DFT results

When the indium protactinium bromide In3PaBr7 [Cm, monoclinic] is calculated with r²SCAN+rVV10 shifted to the HSE06 gap, the refractive index at 589 nm (nearly perpendicular to the ab plane) is 2.08, the refractive index at 589 nm (at 3° from a) is 2.11 and the refractive index at 589 nm (along b) is 2.21.
When BaSiF6 [R-3m, rhombohedral] is calculated with r²SCAN shifted to the HSE06 gap, the refractive index at 589 nm (across c) is 1.46 and the refractive index at 589 nm (along c) is 1.48.
When Ba3OsN3 [P63/m] is calculated with r²SCAN shifted to the HSE06 gap, the refractive index at 589 nm (across c) is 2.24 and the refractive index at 589 nm (along c) is 2.13.
When Yb(H2PO2)3 [C2/m] is calculated with r²SCAN+rVV10 shifted to the HSE06 gap, the refractive index at 589 nm (at 10° from a) is 1.53, the refractive index at 589 nm (nearly perpendicular to the ab plane) is 1.56 and the refractive index at 589 nm (along b) is 1.57.
We ran r²SCAN+rVV10 shifted to the HSE06 gap on the cesium potassium indium chloride CsK2InCl6 [R3, rhombohedral] and found that its refractive index at 589 nm (across c) is 1.63 and its refractive index at 589 nm (along c) is 1.62.
When ordered Hg0.4Cd0.4Zn0.2Te [I-4m2, tetragonal] is calculated with r²SCAN shifted to the HSE06 gap with spin–orbit coupling, the refractive index at 589 nm (across c) is 3.25 and the refractive index at 589 nm (along c) is 3.41.
We ran r²SCAN+rVV10 shifted to the HSE06 gap on C12H12AgN3O5 [P-1, triclinic] and found that its refractive index at 589 nm (at 34° from b) is 1.70, its refractive index at 589 nm (at 38° from a) is 1.82 and its refractive index at 589 nm (at 12° from c) is 2.02.
When the cadmium cobalt oxide Cd2Co3O8 [P-1, triclinic] is calculated with r²SCAN+U shifted to the HSE06 gap, the refractive index at 589 nm (at 16° from c) is 2.75, the refractive index at 589 nm (at 4° from a) is 3.09 and the refractive index at 589 nm (nearly perpendicular to the ac plane) is 3.19.
We ran r²SCAN shifted to the HSE06 gap on the barium strontium rhodium oxide BaSr2RhO5 [Immm, orthorhombic] and found that its refractive index at 589 nm (along a) is 1.04, its refractive index at 589 nm (along b) is 2.19 and its refractive index at 589 nm (along c) is 2.23.
When the cesium vanadium sulfide Cs3VS4 [Pnma, orthorhombic] is calculated with r²SCAN+rVV10 shifted to the HSE06 gap, the refractive index at 589 nm (along a) is 2.26, the refractive index at 589 nm (along b) is 2.28 and the refractive index at 589 nm (along c) is 2.26.
When Nd2GeO5 [P2_1/c, monoclinic] is calculated with r²SCAN shifted to the HSE06 gap, the refractive index at 589 nm (at 30° from c) is 1.91, the refractive index at 589 nm (along b) is 1.93 and the refractive index at 589 nm (at 47° from a) is 1.94. In experiments on Nd2GeO5 (phase not stated), the refractive index is 1.948.
When the barium lanthanum gold telluride BaLaAuTe3 [P2_1/m, monoclinic] is calculated with r²SCAN+rVV10 shifted to the HSE06 gap, the refractive index at 589 nm (at 7° from a) is 3.24, the refractive index at 589 nm (along b) is 3.37 and the refractive index at 589 nm (nearly perpendicular to the ab plane) is 3.38.
When BaSrNI [R-3m, rhombohedral] is calculated with r²SCAN+rVV10 shifted to the HSE06 gap, the refractive index at 589 nm (across c) is 2.43 and the refractive index at 589 nm (along c) is 2.46.
When the bismuth nickel fluoride Bi2NiF8 [C2/m, monoclinic] is calculated with r²SCAN+U+rVV10 shifted to the HSE06 gap, the refractive index at 589 nm (at 43° from c) is 1.75, the refractive index at 589 nm (at 33° from a) is 1.82 and the refractive index at 589 nm (along b) is 1.85.
When BaLaSb2Te6 [P2_1/c, monoclinic] is calculated with r²SCAN+rVV10 shifted to the HSE06 gap, the refractive index at 589 nm (at 35° from a) is 3.81, the refractive index at 589 nm (at 32° from c) is 4.28 and the refractive index at 589 nm (along b) is 4.93.
We ran r²SCAN shifted to the HSE06 gap on the sodium lithium manganese hydride NaLi2MnH6 [R3, rhombohedral] and found that its refractive index at 589 nm (across c) is 2.01 and its refractive index at 589 nm (along c) is 1.89.